First-principles data

vdW-DF3-opt1 gives CaAuC2 in Amm2 a density of states N(E) averaged over approximately EF ± 0.2 eV of 0.284 states/eV per atom and an average vF of 4.710 10⁵ m/s.

PBEsol predicts that PbGe7 in R3 has a density of states N(E) averaged over approximately EF ± 0.2 eV of 0.304 states/eV per atom, a polycrystalline shear modulus in the Voigt-Reuss-Hill approximation of 29.36 GPa, a VRH Young's modulus of 73.64 GPa, an elastic stiffness constant C11 of 79.64 GPa, an elastic stiffness constant C12 of 23.67 GPa and an elastic stiffness constant C13 of 35.31 GPa.

HSE06 gives Zr4NbC5 in I4/m a density of states N(E) averaged over approximately EF ± 0.2 eV of 0.158 states/eV per atom.

r²SCAN gives HfRu3B in Pm-3m a density of states N(E) averaged over approximately EF ± 0.2 eV of 0.445 states/eV per atom.